Simulation summary

According to DFT (PBEsol), Zn2Cd2LaBa (P-3m1) (on the lattice of BaLaAu2Zn2) has a ρλ along the c-axis of 19.68 10⁻¹⁶ Ω m².
At the DFT (PBEsol) level, Al3Ni2Co (P-3m1) shows a ρλ along the c-axis of 7.613 10⁻¹⁶ Ω m².
At the DFT (PBEsol) level, Cd5Zn (P-6m2) shows a ρλ along the c-axis of 12.06 10⁻¹⁶ Ω m².
According to r2SCAN meta-GGA, AuAs (P-3m1) has a ρλ along the c-axis of 16.56 10⁻¹⁶ Ω m².
According to r2SCAN meta-GGA, TaScC2 (R-3m) (on the lattice of YTaC2) has a ρλ along the c-axis of 32.17 10⁻¹⁶ Ω m².